Calculations on C12H6F4 (P-1) with r²SCAN+rVV10 shifted to the HSE06 gap yield a computed E_onset − Eg of 0.02 eV, a direct absorption onset at α = 10 μm⁻¹ of 3.57 eV, an α at 589 nm (direct transitions only) of 0.00 per μm and an ideal solar conversion efficiency of a 0.5 micron thick PV cell without phonon-assisted absorption of 1.0 %.

Calculations on Cd2ScBiO6 (R3) with r2SCAN yield a computed Eg^dir of 1.663 eV.

Calculations on the point defect Cu_i in Ag2ZnIn2S5 (Cm) with a hydrogen-like model (on r²SCAN's band mass) (remark: a hydrogen-like estimate) yield a donor energy level below the bottom of the conduction band of 0.02 eV and a deepest defect level measured from the nearest band edge of 0.02 eV.

With HSE06 + spin-orbit coupling, we obtain for conduction-band electrons in MgHfPd2Bi2 (I-42d) a maximum S²σ/τ at 300 K of 9.5 ×10¹⁰ W/(m K² s), a maximum S²σ/τ at 600 K of 29 ×10¹⁰ W/(m K² s) and a maximum S²σ/τ at 900 K of 48 ×10¹⁰ W/(m K² s).

Calculations on MgPt4Zn2Ge (P4/mmm) with r2SCAN yield a C11 of 249 GPa, a C12 of 147 GPa, a C13 of 145 GPa, a C33 of 233 GPa, a C44 of 63.3 GPa and a C66 of 110 GPa.

With r²SCAN with HSE06 band edges, we obtain for F vacancy in rhombohedral YOF (R-3m) (in the growth that favours it most) (remark: further charges may be stable) an E_form at the VBM (q = +1) of -4.70 eV and an E_form at the VBM (q = -1) of 6.13 eV.

With r2SCAN, we obtain for Bi2CdO4 (I41/amd) a C11 of 52.8 GPa, a C12 of 17.9 GPa, a C13 of 19.4 GPa, a C33 of 93.2 GPa, a C44 of 20.7 GPa and a C66 of 13.7 GPa.

With r²SCAN+rVV10, we obtain for MgCl2 (P-4m2) an E_form of -2.10 eV per atom. When MgCl2 (R-3m) is measured, the formation enthalpy is -644.3 kJ/mol (298 K).

With r²SCAN + spin-orbit coupling, we obtain for p-type transport in MoTeO6 (R-3) a 900 K Seebeck coefficient when doped to 1e+18 carriers per cubic centimeter of 860 μV K⁻¹, a 900 K Seebeck coefficient when doped to 1e+19 carriers per cubic centimeter of 662 μV K⁻¹, a 900 K Seebeck coefficient when doped to 1e+20 carriers per cubic centimeter of 464 μV K⁻¹ and a 900 K Seebeck coefficient when doped to 1e+21 carriers per cubic centimeter of 267 μV K⁻¹.

Calculations on Sc5SnGe2 (I4/mcm) with r2SCAN yield an average Bader volume per Sc atom of 13.7 Å3, an average Bader volume per Sn atom of 41.3 Å3 and an average Bader volume per Ge atom of 29.6 Å3.

Calculations on cubic perovskite CaTiO3 with mBJ yield a computed Eg^dir of 3.472 eV. Measurements on CaTiO3 (orthorhombic perovskite, Pnma) find a smallest direct gap of 3.5 eV (Gamma-Gamma, approximate).

Calculations on wurtzite BeS (P63mc) (for T = 600 K) with r2SCAN yield a cubic anharmonic force as a percentage of the harmonic force at classical thermal displacements of 21, a 4ph percentage of the scattering rate of heat-carrying modes of 11 and a coherences' conductivity κC as a percentage of total lattice thermal conductivity of 0.00.

With r²SCAN+rVV10, we obtain for Ba3GaSb3 (Cmce) an E_form of -1.12 eV per atom.

With r²SCAN+U, we obtain for ZnMn3O7 (R-3) a C15 of 2.9 GPa.

With r2SCAN, we obtain for the (0001) surface of Ca2H3Cl (P-3m1) a surface energy σ of 0.53 J/m^2.

Calculations on NaNdS2 (R-3m) with r2SCAN yield a high-frequency dielectric constant of 4.93, an ε_ion of 9.22, a refractive index of 2.22, a birefringence magnitude of 0.284, a reflectance in the transparent region below the gap of 0.144 and an αel of 13.2 Å³ per formula unit.